DFT results

r2SCAN+rVV10 run on Cu₂LiCsCl₄ (I222) finished: average Bader volume of Cs = 36.0 Å³, average Bader volume of Li = 3.6 Å³, average Bader volume of Cu = 18.1 Å³, average Bader volume of Cl = 32.4 Å³
r2SCAN run on WTi (Cmmm) finished: calculated density = 12.02 g/cm3, formation energy with respect to competing phases = 68 meV per atom, cohesive energy of the solid = 6.31 eV per atom
r2SCAN run on La₃As₂ (C2/m) finished: calculated E_g = 0.00 eV
r2SCAN run on alpha-LaSc₃B₄O₁₂ finished: vibrational contribution to the free energy at 50 K = 97 meV per atom, vibrational contribution to the free energy at 100 K = 96 meV per atom, vibrational contribution to the free energy at 200 K = 89 meV per atom, vibrational contribution to the free energy at 298 K = 76 meV per atom, vibrational contribution to the free energy at 600 K = 6 meV per atom, vibrational contribution to the free energy at 1000 K = -138 meV per atom